crystal & symmetry & system & functional & remark & result & lab value \\
\hline
As7In8P & F-43m, no. 216 & O_As defect, site 4a at 0 0 0 & r²SCAN+rVV10 with HSE06 band edges & further charges may be stable & (+/0) CTL above the VBM 0.53 eV; (+/0) CTL below the CBM 0.00 eV & - \\
Cs2CO3 & P21/c & - & r2SCAN meta-GGA & - & rigidity modulus 9.3 GPa; elastic modulus (E) 24.4 GPa; lateral contraction ratio ν 0.32; theoretical density 4.26 g/cc; B 21.2 GPa; universal elastic anisotropy index 1.4 & density = 4.24 g/cm³ (monoclinic, 298 K) \\
AgLaPd & P-62m, no. 189 & - & r2SCAN meta-GGA & - & La 5d PDOS at E_F (states/eV/La atom) 0.90; La 4f PDOS at E_F (states/eV/La atom) 0.092; Pd 4d PDOS at E_F (states/eV/Pd atom) 0.10; Ag 4d PDOS at E_F (states/eV/Ag atom) 0.039 & - \\
BrIRh2S2 & Cm, no. 8 & - & r²SCAN+rVV10 & - & electron effective mass m* 0.49 m_0 & - \\